DFT results

According to r2SCAN+rVV10, MgTcBr6 (P-31m) has a m$_{e}$* of 7.30 mₑ.
At the r2SCAN+U level, monoclinic RbCrP$_{2}$O$_{7}$ (P2$_{1}$/c, No. 14) shows a m$_{e}$* of 4.20 mₑ.